DFT results

tetragonal SrLaAlO4 (strontium lanthanum aluminate) [I4mm, #107] by DFT-r2SCAN (remark: signs depend on the cell's orientation) => electrons' part of the Pockels coefficient (r33) -0.83 pm/V, electrons' part of the Pockels coefficient (r13) 0.58 pm/V, electrons' part of the Pockels coefficient (r51) 0.57 pm/V
hexagonal CaNb4O11 [P6322, #182] by DFT-r2SCAN (remark: signs depend on the cell's orientation) => electrons' part of the Pockels coefficient (r41) 0.00 pm/V
chlorosodalite (Na4Al3Si3O12Cl) by DFT-r2SCAN (remark: signs depend on the cell's orientation) => electrons' part of the Pockels coefficient (r41) -0.25 pm/V
tetragonal Pr3Si6N11 [P4bm, #100] by DFT-r2SCAN (remark: signs depend on the cell's orientation) => electrons' part of the Pockels coefficient (r13) -0.59 pm/V, electrons' part of the Pockels coefficient (r33) 0.65 pm/V, electrons' part of the Pockels coefficient (r51) -0.63 pm/V
Ca5Al6O14 [Cmc21] by DFT-r2SCAN (remark: signs depend on the cell's orientation) => electrons' part of the Pockels coefficient (r51) 0.05 pm/V, electrons' part of the Pockels coefficient (r23) -0.04 pm/V, electrons' part of the Pockels coefficient (r42) -0.04 pm/V, electrons' part of the Pockels coefficient (r13) 0.05 pm/V, electrons' part of the Pockels coefficient (r33) 0.02 pm/V
Ag2HgSiTeS3 [Cm] by r²SCAN and r²SCAN+rVV10 (remark: signs depend on the cell's orientation) => electrons' part of the Pockels coefficient (r42) -0.88 pm/V, electrons' part of the Pockels coefficient (r11) -3.90 pm/V, electrons' part of the Pockels coefficient (r13) -2.35 pm/V, electrons' part of the Pockels coefficient (r51) -2.65 pm/V, electrons' part of the Pockels coefficient (r53) -2.23 pm/V, electrons' part of the Pockels coefficient (r23) -0.88 pm/V
tetragonal Cu2MgSiSe4 [I-42m, #121] by DFT-r2SCAN (remark: signs depend on the cell's orientation) => electrons' part of the Pockels coefficient (r41) 1.23 pm/V, electrons' part of the Pockels coefficient (r63) 1.36 pm/V
monoclinic CuCdAlS3 [Cm, #8] by DFT-r2SCAN (remark: signs depend on the cell's orientation) => electrons' part of the Pockels coefficient (r11) -1.40 pm/V, electrons' part of the Pockels coefficient (r33) 1.97 pm/V, electrons' part of the Pockels coefficient (r23) 2.48 pm/V, electrons' part of the Pockels coefficient (r42) 2.35 pm/V, electrons' part of the Pockels coefficient (r31) 0.02 pm/V, electrons' part of the Pockels coefficient (r13) -1.17 pm/V
orthorhombic silver indium sulfide by DFT-r2SCAN (remark: signs depend on the cell's orientation) => electrons' part of the Pockels coefficient (r33) -1.38 pm/V, electrons' part of the Pockels coefficient (r23) 0.55 pm/V, electrons' part of the Pockels coefficient (r13) 0.52 pm/V, electrons' part of the Pockels coefficient (r51) 0.51 pm/V, electrons' part of the Pockels coefficient (r42) 0.54 pm/V
orthorhombic ordered In0.5Al0.5N [Pna21, #33] by DFT-r2SCAN (remark: signs depend on the cell's orientation) => electrons' part of the Pockels coefficient (r33) 0.03 pm/V, electrons' part of the Pockels coefficient (r13) -0.20 pm/V, electrons' part of the Pockels coefficient (r51) -0.19 pm/V, electrons' part of the Pockels coefficient (r23) 0.30 pm/V, electrons' part of the Pockels coefficient (r42) 0.29 pm/V
MgZn7O8 [Cm] by DFT-r2SCAN (remark: signs depend on the cell's orientation) => electrons' part of the Pockels coefficient (r11) 3.64 pm/V, electrons' part of the Pockels coefficient (r21) -1.44 pm/V, electrons' part of the Pockels coefficient (r31) -1.42 pm/V, electrons' part of the Pockels coefficient (r62) -1.42 pm/V, electrons' part of the Pockels coefficient (r53) -1.40 pm/V, electrons' part of the Pockels coefficient (r42) -0.24 pm/V